Y4CuO7 (space group #12) by DFT (r2SCAN) => electron DOS effective mass 9.5 m0, effective density of states in the conduction band at 300 K 7.3e+20 cm^-3, energy of the next same-spin conduction band above the lowest conduction band 2.08 eV, valence-band hole effective mass 0.95 m0, density of states effective mass of holes 5.3 m0, hole effective density of states (Nv) at 300 K 3.1e+20 cm^-3
Rb3MgCd2F9 (space group P-3m1) by DFT (r2SCAN) => electron DOS effective mass 0.51 m0, effective density of states in the conduction band at 300 K 9.1e+18 cm^-3, gap to the next-higher conduction band 2.51 eV, valence-band hole effective mass 5.5 m0, density of states effective mass of holes 17 m0, hole effective density of states (Nv) at 300 K 1.8e+21 cm^-3
Na2Se2O7 (space group #2) by DFT (r2SCAN) => electron DOS effective mass 0.64 m0, effective density of states in the conduction band at 300 K 1.3e+19 cm^-3, gap to the next-higher conduction band 1.02 eV, valence-band hole effective mass 9.4 m0, density of states effective mass of holes 7.8 m0, hole effective density of states (Nv) at 300 K 5.5e+20 cm^-3
InGa2F9 (space group #150) by DFT (r2SCAN) => electron DOS effective mass 0.52 m0, effective density of states in the conduction band at 300 K 9.5e+18 cm^-3, gap to the next-higher conduction band 3.37 eV, valence-band hole effective mass 7.2 m0, density of states effective mass of holes 10 m0, hole effective density of states (Nv) at 300 K 8e+20 cm^-3